DFT results

[r²SCAN] monoclinic Cu2 S3 Zn1 (space group Cc): cell volume (24 atoms) = 431.8 Å³, volume per atom = 17.99 Å³
[r2SCAN+rVV10] rhombohedral Cd2 Ge1 O6 Si1 (space group R3): cell volume (hexagonal axes) = 322.0 Å³, number of formula units Z = 3
[GGA-PBEsol] tetragonal Cu2 Sc1 (space group I4/mmm): cell volume = 87.46 Å³, number of formula units Z = 2, volume per atom = 14.58 Å³
[r²SCAN] AgCuF4 (space group I4/mcm): cell volume (Z = 4) = 304.3 Å³